Calculated properties

According to PET-OMAD-S (machine-learned potential), orthorhombic AsPPd3 (Pmm2) has a cell volume (Z = 1) of 88.43 Å³.
At the DFT (LDA) level, monoclinic Co4GaY4 (C2/m) shows a cell volume of 317.1 Å³ and a number of formula units Z of 2.
At the r²SCAN+U level, orthorhombic O4VZn2 (Imma) shows a cell volume (Z = 4) of 295.7 Å³ and a volume per atom of 10.56 Å³.
At the HSEsol level, tetragonal F4HgRb2 (I4/mmm) shows a cell volume of 281.5 Å³ and a number of formula units Z of 2.